DFT results

Crystal & Space group & Method & Remark & Result \\
\hline
ZrFeSb & P63mc, #186 & HSE06 & other calculations of this phase find no net moment & total magnetic moment per formula unit 1.88 μB \\
FeNi2Pd2Cu3 & P4mm, #99 & r2SCAN-L & another spin order may be lower & net moment per formula unit 4.19 μB \\
NaMnSe2 & P3m1, #156 & r2SCAN+rVV10 & - & total magnetic moment 4.0 μB/formula unit \\
KPaAs2 & R-3m, #166 & r2SCAN+rVV10 & - & net moment 0.00 μB/formula unit \\
MnFeCo2 & Imm2, #44 & LDA & - & magnetic moment 8.95 μB per formula unit \\
Hf4CrN4 & I4/m, #87 & HSE03 & another spin order may be lower & total magnetic moment per formula unit 1.86 μB \\
low-temperature tetragonal Pr2NiO4 & - & r2SCAN+U & 4f moments left out & total spin moment per formula unit 0.00 μB \\
CuC2N2Se2 & P-1, #2 & LDA+U & another spin order may be lower & magnetic moment 1.00 μB/formula unit \\
K2MgNiCu3F2 & P4/nmm, #129 & r2SCAN & - & total spin moment 0.00 μB/formula unit \\
PdPS & C2/c, #15 & r2SCAN & - & magnetic moment 0.00 μB per formula unit \\
NaLi2PuCl8 & P-1 & r2SCAN+rVV10 & - & total spin moment per formula unit 3.0 μB \\
ZrTa2C2 & Immm, #71 & r2SCAN & - & magnetic moment 0.00 μB per formula unit \\
Pb16CuZr12Ti3O48 & P1, #1 & r2SCAN & the magnetic order is undecided & net moment per formula unit 2.27 μB \\
Ca2Be4Ge3B6 & P4/mmm, #123 & PBE & - & total spin moment 0.00 μB/formula unit \\
ZrPtSn & F-43m, #216 & vdW-DF3-opt2 & - & total magnetic moment 0.00 μB/formula unit \\
InAlSb2 & R3m, #160 & r2SCAN & - & total spin moment 0.00 μB/formula unit \\
Mn3B4 & Immm & N12 & - & total spin moment 5.31 μB/formula unit \\
CsNaLu2Te4 & P63/mmc, #194 & r2SCAN+rVV10 & - & total magnetic moment per formula unit 0.00 μB \\
YCuSn2 & P21/m & r2SCAN & - & net magnetic moment 0.00 μB per formula unit \\
PdNi2Cd & P4/mmm, #123 & r2SCAN & another spin order may be lower & total spin moment 1.30 μB per formula unit \\
Ca7Pd3O12 & C2, #5 & r2SCAN & - & magnetic moment 0.00 μB per formula unit \\
CsMgAs & P4/nmm, #129 & HSE06+D3 & - & net magnetic moment 0.00 μB/formula unit \\
Li2PtSi & F-43m, #216 & r2SCAN & - & magnetic moment 0.00 μB per formula unit \\
FeCoAgPb & F-43m, #216 & r2SCAN & another spin order may be lower & net magnetic moment 4.94 μB/formula unit \\